First-principles data

Formula, Symmetry, Method, Unit cell volume [Å³], Number of formula units Z
RbAcMo2O8, I-4, r2SCAN meta-GGA, 387.4, 2